| formula | symmetry | case | theory | result |
|---|---|---|---|---|
| MgB7(001) with a MgCl2(0001) overlayer | - | - | r²SCAN+rVV10 with HSE06 band edges | VBO (MgCl2 relative to MgB7) -3.96 eV; CBO (MgCl2 relative to MgB7) 0.889 eV |
| Fe2AlO4 | #91 | - | r²SCAN+U | shear modulus 74.2 GPa; Young's modulus of elasticity 197 GPa; Poisson ratio (ν) 0.33; ρ_calc 4.67 g/cm^3; bulk modulus (K) 189 GPa; elastic anisotropy (universal index) 1.2 |
| BaNiCuZn | #160 | - | r2SCAN meta-GGA | energy width ΔE of the hyperbolic window 0.00 eV; avg. Im ε_inter for λ from 800 to 2500 nm 28 |
| Pt5SiSb | #123 | (102) face, another cut | r2SCAN meta-GGA | surface energy γ 1.31 J m⁻² |
| La3Pd12Sn | P4/mmm | - | r2SCAN meta-GGA | density of states at the Fermi level with spin-orbit coupling 0.23 per eV per atom |
| Ba2N2H | #15 | - | DFT (PBEsol) | min. optical phonon freq. at Γ (imag. as negative) 64.99 cm-1 |
| Ni2As2O7 | P1 | - | r²SCAN+U | Pugh ratio (K/G) 2.11; longitudinal speed of sound 6.28 km/s; shear sound velocity 3.38 km/s; average sound velocity 3.78 km/s; Debye temperature (ΘD) 499 K; amorphous limit of the lattice thermal conductivity 1.4 W m⁻¹ K⁻¹ |
| TaRhGe | #62 | electron transport | HSE06+SOC | Seebeck coefficient at 900 K and a carrier concentration of 1e+18 cm⁻³ 7 uV/K; Seebeck coefficient at 900 K and a carrier concentration of 1e+19 cm⁻³ 7 uV/K; Seebeck coefficient at 900 K and a carrier concentration of 1e+20 cm⁻³ 4 uV/K; Seebeck coefficient at 900 K and a carrier concentration of 1e+21 cm⁻³ -23 uV/K |
| CsLaS2 | R-3m | +0.8% biaxial strain in the (11-20) plane | r2SCAN meta-GGA | average volume per atom 33.2 A^3/atom |
| Fe2O2(TeO3) | P21/c | - | r²SCAN+U | average vibrational frequency of the iron atoms 245 cm-1; average vibrational frequency of the tellurium atoms 181 cm-1; average vibrational frequency of the oxygen atoms 427 cm-1 |
| La2Mg6SiGe | #38 | - | PET-OMat-S (machine-learned potential) | average volume per atom 24.5 A^3/atom |
| PdAs4 | #14 | - | HSE06 hybrid DFT | calculated band gap 0.00 eV |